Calculated properties

Crystal  Symmetry  System  Theory  Result
NbTe4Ti  #10  -  r2SCAN+rVV10  incompressibility 33 GPa
Ag5Se  #65  -  r2SCAN  Ag 4d orbital occupancy per atom 9.9; occupied Ag 4d band center relative to the Fermi level -4.64 eV; Se 4p orbital occupancy per atom 4.8; occupied Se 4p band center relative to the Fermi level -3.65 eV
Li4O6RuSb  #5  -  r2SCAN  mean local plus induced spin moment per Ru atom 1 Bohr magnetons
yttrium indium oxide (YInO3)  #185  indium-on-yttrium antisite (In_{Y}), Wyckoff 4b, x = 1/3, y = 2/3, z = 0.04, at the chemical potential limit most favourable to the defect  r2SCAN with HSE06 band edges  defect formation energy E^f for a mid-gap Fermi level 0.66 eV
ordered CdSe0.5S0.5  #122  300 K  r2SCAN+rVV10  cubic anharmonicity of the forces at classical thermal amplitudes as a percentage of the harmonic term 24; percent 4-phonon contribution to τ⁻¹ of heat-carrying phonons 39; coherences' conductivity κ_C as a percentage of total lattice thermal conductivity 2
IrLaTa  #129  -  r2SCAN  N_5d(E_F) of La in states/(eV·La atom) 0.73; N_4f(E_F) of La in states/(eV·La atom) 0.086; N_5d(E_F) of Ta in states/(eV·Ta atom) 0.66; N_5d(E_F) of Ir in states/(eV·Ir atom) 0.18
Al2As4Cu4Ga2MgO20  #1  -  r2SCAN+U  saturation magnetisation μ_0M_s 0.052 T; spin polarisation P(E_F) -100 %
CdPSbSn  #9  hydrogen at an interstitial site (H_{i}), growth conditions most conducive to defect formation  r2SCAN+rVV10 with HSE06 band edges  defect formation energy of the +1 charge state for E_F at the valence band edge 0.94 eV; defect formation energy of the 0 charge state for E_F at the valence band edge 1.52 eV; defect formation energy of the -1 charge state for E_F at the valence band edge 2.35 eV